Formula, Space group, Case, Method, Result
Sc2RuCu, Fm-3m, -, PET-OMat-S (machine-learned potential), energy of formation -0.45 eV/atom
Zr6CN4O, #5, "biaxial ε_∥ = -3%, (001) plane", hybrid DFT (HSE06), theoretical band gap 0.00 eV
SrPtCuAs2, #129, -, DFT (r2SCAN), nearest neighbours (Pt–As) 2.52 Å; nearest neighbours (Cu–As) 2.55 Å; nearest neighbours (Sr–Cu) 3.32 Å
La2AgSn, #225, -, DFT (r2SCAN), mean Bader charge (La) 1.27 e; mean Bader charge (Ag) -0.95 e; mean Bader charge (Sn) -1.59 e
W2TaMo3, P2/m, -, SevenNet-0 (machine-learned potential), energy of formation -0.14 eV/atom
CaMg2Au4In, #166, -, DFT (r2SCAN), theoretical band gap 0.00 eV
C14 YMg2, P63/mmc, "neutral Mg vacancy, site 6h at 0.83 0.66 0.25, Mg-rich", DFT (r2SCAN), unrelaxed formation energy 1.56 eV
SiS0.222Se1.778, #72, random mixed crystal, hybrid DFT (HSE06), theoretical band gap with spin-orbit coupling 2.73 eV; theoretical least direct gap 2.97 eV; theoretical gap bowing 0.43 eV